DFT results

Formula; Symmetry; System; Functional; Transition level above valence band (+1/0) [eV]; Transition level below conduction band (+1/0) [eV]
monoclinic Sc2GeTe4; C2/m; Zr substitutional on Sc; r²SCAN+rVV10 with HSE06 band edges; 0.76; 0.04